| formula | space group | method | result |
|---|---|---|---|
| HgFeBr4 | P-42c | DFT-HSE06 | calculated Eg^dir 2.45 eV; calculated Eg^SOC 2.27 eV |
| VF3·3H2O | R3m | r2SCAN+U+rVV10 | mean Bader charge on vanadium atoms 2.11 e; mean Bader charge on oxygen atoms -1.28 e; mean Bader charge on hydrogen atoms 0.67 e; mean Bader charge on fluorine atoms -0.76 e |